First-principles data

With r2SCAN+rVV10 with HSE06 band edges, we obtain for cubic Sc2O3 (100) with an α-CdP2 (010) overlayer a valence-band offset (CdP2 minus Sc2O3) of 3.12 eV and a conduction-band offset (CdP2 minus Sc2O3) of -0.45 eV.